Simulation summary

## CoO6Sr2W [C2/m]
r2SCAN+U results
principal EFG component Vzz at the Sr site: -2.68 ×10²¹ V/m²
electric field gradient asymmetry η at the strontium nucleus: 0.59
magnitude of CQ(Sr): 19.8 MHz
highest Sr NQR frequency: 3.20 MHz
principal EFG component Vzz at the Co site: 10.4 ×10²¹ V/m²
electric field gradient asymmetry η at the cobalt nucleus: 0.04

## 2H-MoSe2
r2SCAN+rVV10 results
maximum phonon frequency: 355 cm⁻¹
DOS-weighted average phonon frequency ωav: 204 cm⁻¹
TD derived from the average phonon frequency: 392 K
largest frequency gap in the phonon band structure: 31 cm⁻¹
zero-point energy: 38.0 meV per atom
cv at 298 K: 0.269 J/(g K)

## YCuAl5 [P4/mmm]
DFT-PBEsol results
minimum optical phonon frequency ω_min at the Γ point (imaginary modes negative): 139.2 cm⁻¹
ρph(300 K) in the ab plane: 11.37 μΩ·cm
phonon contribution to the c-axis resistivity at 300 K: 20.03 μΩ·cm
λ: 0.321
average distance an electron travels between collisions at 300 K: 11.75 nm

## BaSrZnWO6 [Fm-3m], disordered solid solution
DFT-r2SCAN results
remark: The cell didn't keep the structure that is given, since the atoms of one kind of site moved 0.11 Å together, so its values are those of a distorted form
avg. interatomic distance for bonded Ba–O pairs: 2.86 Å
avg. interatomic distance for bonded Sr–O pairs: 2.82 Å

## CdTe3Zn2 [Cmc2_1]
DFT-HSE06 results
theoretical VBM–CBM gap: 1.93 eV

## BLaS3 [C2/m]
DFT-r2SCAN results
effective mass of electrons: 0.99 m_e

## Cu3In6Li3S14Sn2 [P1]
r2SCAN+rVV10, an upper bound results
ferroelectric double-well depth: 6.5 meV per atom

## Cr3Nb4Ru [Pmmm]
DFT-r2SCAN results
Drude plasma energy ħΩ_p: 5.45 eV
rms band velocity at the Fermi level: 5.52 ×10⁵ m/s
λ × ρ0: 10.0 ×10⁻¹⁶ Ω m²
plasma frequency along the direction where it is lowest: 4.86 eV
largest intraband plasma frequency: 5.83 eV
figure of merit ρλ along the optimal transport axis: 8.80 ×10⁻¹⁶ Ω m²

## Cu4Sc3Sn2 [P-62m]
DFT-r2SCAN results
hyperbolic spectral bandwidth Δ(ħω): 0.00 eV
average interband contribution to Im(ε) in the 800–2500 nm range: 22

## cubic AlN [F-43m], external pressure of 8 GPa
vdW-DF2 results
theoretical VBM–CBM gap: 3.83 eV
expt.: AlN (zinc blende, F-43m) at ambient pressure: band gap = 5.34 eV (indirect)

## SZn [P3m1]
DFT-r2SCAN results
n (E ⊥ c): 2.322
refractive index for light polarized along the c axis: 2.333
expt.: SZn (wurtzite, P63mc): refractive index = 2.36 (at 589 nm, in the basal plane), refractive index = 2.368 (at 589 nm, along c)

## CuMgO8S2 [P2_1/c]
DFT-r2SCAN results
me* (DOS): 14 m_e
conduction band effective density of states Nc at 300 K: 1.3e+21 per cm³
separation between the lowest conduction band and the next one of the same spin: 4.24 eV
valence-band hole effective mass: 3.5 m_e
m*_DOS,h: 3.8 m_e
effective valence band density of states (300 K): 1.9e+20 per cm³

## C2H3N [Cmc2_1]
r2SCAN+rVV10 results
mean C on-site force constant: 863 N/m
mean H on-site force constant: 223 N/m
mean N on-site force constant: 648 N/m

## InPd4Sc2Sn [R-3m]
DFT-r2SCAN results
single-crystal elastic constant C11: 208 GPa
single-crystal elastic constant C12: 106 GPa
single-crystal elastic constant C13: 90.9 GPa
single-crystal elastic constant C33: 223 GPa
single-crystal elastic constant C44: 35.8 GPa
single-crystal elastic constant C14: -21.1 GPa

## Bi2F10K2Tl [P4/m], start: HSE06
GW (G₀W₀@HSE06) results
theoretical VBM–CBM gap: 5.41 eV

## a-Hf-Al-O-N (cation ratio Hf:Al = 95:5, N/(N+O) = 0.5)
r2SCAN+rVV10 results
remark: a learned potential made the glass
density d: 9.74 g/cc

## CrN2Ti [R-3m]
r2SCAN with spin–orbit coupling results
magnetocrystalline anisotropy coefficient: -0.41 MJ/m³
magnetic anisotropy energy (MAE): -0.094 meV per magnetic atom
spin magnetization: 0.65 T

## Hf3Ni4Si4 [Immm]
DFT-r2SCAN results
total DOS at the Fermi energy calculated with SOC: 0.22 per eV per atom
spin-orbit-corrected cohesive energy E_coh: 5.87 eV/atom

## P63/mmc GaSe(0001) on P-4m2 CdZnTe2(112) [zincblende (110)]
r2SCAN+rVV10 results
work of separation W_sep: 0.179 J/m2
shortest distance across the interface: 3.71 Å
potential step due to the interface dipole: -0.0539 eV

## FeAl6 [Cmcm], (111) surface, no spin
DFT-r2SCAN results
surface energy: 1.18 J/m2

## AlCoNO [Pmc2_1]
LAK results
remark: not the ground state
maximum site-projected spin moment: 2.622 Bohr magnetons

## Ba2NNbO3 [Cmcm]
DFT-r2SCAN results
B/G ratio: 2.01
longitudinal sound velocity: 5.49 km/s
sound velocity vT (shear mode): 3.01 km/s
average sound velocity: 3.35 km/s
ΘD: 393 K
minimal lattice thermal conductivity (k_min): 0.99 W/m-K

## BaCuGdSeTe2 [Cmcm]
r2SCAN+rVV10 results
energy offset ΔE to the next same-spin valence band: 0.02 eV

## LuO7Si2Y [C2]
HSE06+BSE results
remark: doubtful
binding energy E_bind of the lowest momentum-direct exciton: 1.189 eV
refractive index at 589 nm including excitonic effects: 1.842

## a-Ge–Te–S (16 at.% Ge, 34 at.% Te and 50 at.% S)
r2SCAN+rVV10 results
remark: a learned potential made the glass; this method failed its lab check; its conductivities tend to be low
kAF (T = 600 K): 0.155 W/m-K

## NiPtAg12 [P-1]
EAM (force field) results
minimum optical phonon frequency ω_min at the Γ point (imaginary modes negative): 55.57 cm⁻¹

## Remeika phase Rh4Sm3Sn13
DFT-r2SCAN results
density of states at the Fermi level: 0.32 per eV per atom

## Se4SiV2 [Pnma]
DFT-HSE06 results
theoretical VBM–CBM gap: 2.43 eV

## Bi2O2Se [I4/mmm], uniaxial strain ∥ [100]: +0.5%
DD-RSH-CAM results
theoretical Eg (direct): 2.030 eV

## FeIr5Al6 [Cmmm]
DFT-r2SCAN results
maximum ρλ over the transport axes: 22.3 ×10⁻¹⁶ Ω m²

## AsAuTe2 [P2]
r2SCAN+rVV10 results
average Bader volume of Au: 31.8 Å³
average Bader volume of As: 21.3 Å³
average Bader volume of Te: 33.7 Å³

## I-42d AgGaS2(103) on I-42d CuGaSe2(103), fit 2
DFT-HSE06 results
remark: not checked against measurements
band offset VBM(AgGaS2) − VBM(CuGaSe2): -0.81 eV
band offset CBM(AgGaS2) − CBM(CuGaSe2): 0.10 eV